First-principles data

At the r²SCAN+rVV10 level, AgNb2Se2S4 [No. 12] shows an energy above the convex hull of 82 meV/atom, a cohesive energy of the solid of 4.59 eV atom⁻¹, a DOS at E_F of 0.60 per eV per atom, a band value of the electronic specific heat coefficient of 12.78 mJ/(mol K²) and a theoretical density of 5.13 g/cc.
At the PBEsol+DMFT level, Nb3N2 [No. 167] shows a Sommerfeld coefficient γ of 6.680 mJ/(mol K²).